Computed values

[r2SCAN+rVV10] VSbP (Cm, monoclinic): cell volume = 680.8 Å³, number of formula units Z = 12